DFT results

r²SCAN+rVV10 gives C7H8CdN4O5S (No. 4) a number of electrons in occupied 4d states per Cd atom of 10, a band center ε_4d − E_VBM of occupied Cd states of -5.79 eV, a number of electrons in occupied 2p states per C atom of 2.7, a band center ε_2p − E_VBM of occupied C states of -4.95 eV, a number of electrons in occupied 2p states per O atom of 5.0 and a band center ε_2p − E_VBM of occupied O states of -2.76 eV.
DFT-r2SCAN gives Cu4 Mn1 Zn7 (No. 2) a number of electrons in occupied 3d states per Mn atom of 5.8, a band center ε_3d − E_F of occupied Mn states of -3.19 eV, a number of electrons in occupied 3d states per Cu atom of 9.8, a band center ε_3d − E_F of occupied Cu states of -3.37 eV, a number of electrons in occupied 3d states per Zn atom of 10 and a band center ε_3d − E_F of occupied Zn states of -7.84 eV.
DFT-r2SCAN predicts that Ag3 C6 Co1 N6 (No. 162) has a number of electrons in occupied 4d states per Ag atom of 9.7, a band center ε_4d − E_VBM of occupied Ag states of -2.24 eV, a number of electrons in occupied 3d states per Co atom of 7.6, a band center ε_3d − E_VBM of occupied Co states of -2.60 eV, a number of electrons in occupied 2p states per C atom of 2.4 and a band center ε_2p − E_VBM of occupied C states of -3.75 eV.
DFT-r2SCAN predicts that Al3 Ge4 Sm2 (No. 64) has a number of electrons in occupied 4p states per Ge atom of 2.9 and a band center ε_4p − E_F of occupied Ge states of -3.43 eV.
DFT-r2SCAN gives Ga4 Ir3 Pd1 Sr2 (No. 115) a number of electrons in occupied 4p states per Ga atom of 2.2 and a band center ε_4p − E_F of occupied Ga states of -3.27 eV.
DFT-r2SCAN predicts that Ni1 Sn2 Zr6 (No. 189) has a number of electrons in occupied 5p states per Sn atom of 3.0 and a band center ε_5p − E_F of occupied Sn states of -2.59 eV.
DFT-r2SCAN predicts that Fe1 Rh3 Zr4 (No. 123) has a number of electrons in occupied 4d states per Zr atom of 3.0, a band center ε_4d − E_F of occupied Zr states of -2.77 eV, a number of electrons in occupied 3d states per Fe atom of 6.9, a band center ε_3d − E_F of occupied Fe states of -1.88 eV, a number of electrons in occupied 4d states per Rh atom of 8.3 and a band center ε_4d − E_F of occupied Rh states of -3.26 eV.
DFT-r2SCAN gives As2 Fe1 Ru1 V2 (No. 6) a number of electrons in occupied 3d states per V atom of 3.9, a band center ε_3d − E_VBM of occupied V states of -1.84 eV, a number of electrons in occupied 3d states per Fe atom of 7.1, a band center ε_3d − E_VBM of occupied Fe states of -1.79 eV, a number of electrons in occupied 4d states per Ru atom of 7.4 and a band center ε_4d − E_VBM of occupied Ru states of -2.82 eV.
r²SCAN+rVV10 gives Bi4 Pd1 Pt1 (No. 14) a number of electrons in occupied 4d states per Pd atom of 9.3, a band center ε_4d − E_F of occupied Pd states of -3.39 eV, a number of electrons in occupied 5d states per Pt atom of 9.0, a band center ε_5d − E_F of occupied Pt states of -3.50 eV, a number of electrons in occupied 6s states per Bi atom of 1.8 and a band center ε_6s − E_F of occupied Bi states of -10.93 eV.
r²SCAN+U gives InTiMoO6 (P42nm) a number of electrons in occupied 5s states per In atom of 0.5, a band center ε_5s − E_VBM of occupied In states of -5.73 eV, a number of electrons in occupied 5p states per In atom of 0.6, a band center ε_5p − E_VBM of occupied In states of -4.33 eV, a number of electrons in occupied 3d states per Ti atom of 1.8 and a band center ε_3d − E_VBM of occupied Ti states of -3.86 eV.
DFT-r2SCAN predicts that CaYIr4 (F-43m) has a number of electrons in occupied 4d states per Y atom of 2.1, a band center ε_4d − E_F of occupied Y states of -2.84 eV, a number of electrons in occupied 5d states per Ir atom of 8.0 and a band center ε_5d − E_F of occupied Ir states of -2.88 eV.
DFT-r2SCAN predicts that Hf3 Pt2 Si3 (No. 63) has a number of electrons in occupied 5d states per Hf atom of 3.2, a band center ε_5d − E_F of occupied Hf states of -2.70 eV, a number of electrons in occupied 5d states per Pt atom of 8.9, a band center ε_5d − E_F of occupied Pt states of -4.74 eV, a number of electrons in occupied 3p states per Si atom of 3.0 and a band center ε_3p − E_F of occupied Si states of -4.32 eV.
r²SCAN+rVV10 gives P2O3 (P21) a number of electrons in occupied 3p states per P atom of 1.7, a band center ε_3p − E_VBM of occupied P states of -5.14 eV, a number of electrons in occupied 2p states per O atom of 4.6 and a band center ε_2p − E_VBM of occupied O states of -5.62 eV.
r²SCAN+rVV10 gives C2H5ClN4 (No. 14) a number of electrons in occupied 2p states per C atom of 2.5, a band center ε_2p − E_VBM of occupied C states of -5.76 eV, a number of electrons in occupied 1s states per H atom of 0.6, a band center ε_1s − E_VBM of occupied H states of -7.10 eV, a number of electrons in occupied 2p states per N atom of 3.5 and a band center ε_2p − E_VBM of occupied N states of -5.31 eV.
DFT-r2SCAN gives Mn1 Ni1 Sb4 (No. 10) a number of electrons in occupied 3d states per Mn atom of 5.6, a band center ε_3d − E_F of occupied Mn states of -3.06 eV, a number of electrons in occupied 3d states per Ni atom of 8.9, a band center ε_3d − E_F of occupied Ni states of -2.51 eV, a number of electrons in occupied 5s states per Sb atom of 1.8 and a band center ε_5s − E_F of occupied Sb states of -9.40 eV.
r²SCAN+U gives Cd1 Cr2 O8 Pa1 (No. 119) a number of electrons in occupied 4d states per Cd atom of 9.9, a band center ε_4d − E_VBM of occupied Cd states of -7.93 eV, a number of electrons in occupied 3d states per Cr atom of 3.9, a band center ε_3d − E_VBM of occupied Cr states of -4.59 eV, a number of electrons in occupied 6d states per Pa atom of 1.6 and a band center ε_6d − E_VBM of occupied Pa states of -5.20 eV.